DFT results

According to PBE+D3(BJ), an atomically thin sheet of monoclinic NbWS2Se2 [Cm] (thickness 1 layer) has a cleavage energy of 0.6 J/m2.
According to r²SCAN+rVV10, orthorhombic Ba2PdTe4 [Immm] has a least plasma energy over polarisations of 0.33 eV, a share of sunlight that a flat surface absorbs of 65 %, a plasmonic quality −ε1/ε2 at 633 nm of 0.00 and a reflectance at 633 nm of 33 %.
At the HSE06 level, triclinic PbHgP2Se6 [P-1] shows a calculated band gap of 2.2 eV.
At the GW (G0W0@r²SCAN) level, cubic BaF2 shows a calculated band gap of 10.4 eV. As measured, it has a band gap of 10.5 eV.